TlAlO₂ in #227 was studied in PBE, where its total spin moment per formula unit equals 0.00 μB.
Within WC, IrCo₃ in #187 is found to have a total spin moment per formula unit of 4.85 μB.
AgMn2TlTe4 in I-42m was studied in MS0, where its total spin moment per formula unit equals 0.00 μB.
KNi2IO6 in R3 was studied in PBE0 (remark: not the ground state), where its total spin moment per formula unit equals 4.0 μB.
Within r2SCAN+rVV10, DyBi₂O₄Br in #123 (remark: 4f moments left out) is found to have a total spin moment per formula unit of 0.00 μB.
Within HSE06, KCl₂F in #187 is found to have a total spin moment per formula unit of 0.00 μB.
Within r2SCAN, Ga4V2O9 in C2/m is found to have a total spin moment per formula unit of 0.00 μB.
Within HSE06, RbNTeO₃F₄ in #2 is found to have a total spin moment per formula unit of 0.00 μB.